Simulation summary

Q: What does OFR2 give for AlGa2N2As in P3m1, No. 156?
A: The conventional cell volume is 85.96 Å³ and the number of formula units Z is 1.

Task: estimate the r2SCAN meta-GGA result for Ga6CuNi3 in P3m1, No. 156.
Answer: unit-cell volume (Z = 1) 138.4 Å³

Task: estimate the r2SCAN meta-GGA result for FeSc2SrO6 in R-3, No. 148.
Answer: unit-cell volume (hexagonal axes) 375.8 Å³ and number of formula units Z 3

Task: estimate the GGA-PBE result for ThSiTe in I4/mmm, No. 139.
Answer: unit cell volume (12 atoms) 320.8 Å³ and volume per atom 26.73 Å³

Task: estimate the DFT-LDA result for In8Te3Se3S2 in Pm.
Answer: unit cell volume 470.1 Å³, number of formula units Z 1 and volume per atom 29.38 Å³

Task: estimate the GGA-PBEsol result for tetragonal perovskite barium titanium oxide.
Answer: unit cell volume (Z = 1) 64.06 Å³

Task: estimate the GGA-PBE result for Ir2ULi in Fm-3m, No. 225.
Answer: volume of the unit cell 272.2 Å³ and number of formula units Z 4

Task: estimate the HSE06 hybrid DFT result for W2La3Li3O12 in Ia-3d, No. 230.
Answer: conventional cell volume (160 atoms) 2010 Å³ and volume per atom 12.56 Å³

Task: estimate the r2SCAN meta-GGA result for LaPtGa2 in Cmcm.
Answer: unit cell volume (Z = 8) 670.1 Å³

Q: What does GGA-PBEsol give for LuTlS2 in R-3m, No. 166?
A: The volume of the conventional unit cell (hexagonal axes) is 287.6 Å³ and the number of atoms in the cell is 12.

Q: What does r²SCANh give for BaTiOF4 in C2?
A: The cell volume is 198.1 Å³ and the number of formula units Z is 2.

Task: estimate the r2SCAN meta-GGA result for AgRbC2 in P4/mmm, No. 123.
Answer: volume of the conventional unit cell 107.0 Å³ and number of atoms in the cell 4

Q: What does DFT-LDA give for RePtS4 in P2/m?
A: The unit-cell volume (6 atoms) is 100.1 Å³ and the volume per atom is 16.68 Å³.

Task: estimate the r²SCAN+rVV10 result for In8As6Te3 in Cm, No. 8.
Answer: cell volume (Z = 2) 1025 Å³

Q: What does SevenNet-l3i5 (machine-learned potential) give for Co6NbTi in P4/mmm, No. 123?
A: The cell volume is 95.53 Å³ and the number of atoms in the cell is 8.

Task: estimate the r2SCAN meta-GGA result for AlBaBO4 in P21/c, No. 14.
Answer: unit cell volume (56 atoms) 836.1 Å³ and volume per atom 14.93 Å³

Q: What does r²SCAN+rVV10 give for Rb2C6O4Br2·2H2O in P21/c, No. 14?
A: The cell volume V is 548.0 Å³ and the number of atoms in the cell is 40.

Task: estimate the r²SCANh result for Pd2In3 in P-3m1.
Answer: volume of the unit cell 99.25 Å³, number of atoms in the cell 5 and volume per atom 19.85 Å³

Task: estimate the MACE-MPA-0 (machine-learned potential) result for Cs2TeSeO8 in I-4m2, No. 119 (remark: doubtful: it relaxed to a cell whose proportions differ from the given one's by over 8%).
Answer: unit cell volume (24 atoms) 604.8 Å³ and volume per atom 25.20 Å³

Q: What does AM05 give for Cd4SeTe3 in Pm, No. 6?
A: The conventional cell volume is 261.4 Å³ and the number of formula units Z is 1.

Task: estimate the GGA-PBEsol result for MgLiAs in P4/nmm, No. 129.
Answer: cell volume V 103.2 Å³ and number of formula units Z 2

Task: estimate the SevenNet-0 (machine-learned potential) result for CsRb2LaI6 in R3.
Answer: cell volume (hexagonal axes, 30 atoms) 1789 Å³

Q: What does r2SCAN meta-GGA give for MgGeP2 (magnesium germanium diphosphide) in P-4m2, No. 115?
A: The cell volume V (4 atoms) is 87.83 Å³.

Q: What does PBE+U give for bennesherite (FeBa2Si2O7)?
A: The volume of the unit cell (Z = 2) is 382.3 Å³.

Task: estimate the HSE06 hybrid DFT result for ZrKO3 in C2/m, No. 12.
Answer: unit-cell volume (Z = 4) 289.1 Å³ and volume per atom 14.46 Å³

Q: What does OFR2 give for Si3Ge5 in Pmm2, No. 25?
A: The volume of the unit cell (8 atoms) is 172.3 Å³.

Task: estimate the HSE06 hybrid DFT result for Al3InS6 in R3, No. 146.
Answer: conventional cell volume (hexagonal axes, 30 atoms) 547.8 Å³ and volume per atom 18.26 Å³

Task: estimate the r2SCAN meta-GGA result for WAlO4 in C2/m.
Answer: volume of the conventional unit cell (24 atoms) 237.5 Å³

Q: What does r²SCAN+D3(BJ) give for RuCl2F6 in R-3, No. 148 (remark: doubtful)?
A: The cell volume (hexagonal axes) is 431.9 Å³ and the number of formula units Z is 3.

Q: What does GGA-PBEsol give for InAgRb2Cl6 double perovskite?
A: The unit cell volume is 1094 Å³ and the number of formula units Z is 4.

Task: estimate the r2SCAN meta-GGA result for Ga4Rh2RuCa in R-3m, No. 166.
Answer: unit cell volume (hexagonal axes, Z = 3) 403.4 Å³

Task: estimate the revPBE result for InSc3N4 in R-3m, No. 166.
Answer: unit-cell volume (hexagonal axes) 291.1 Å³ and number of formula units Z 3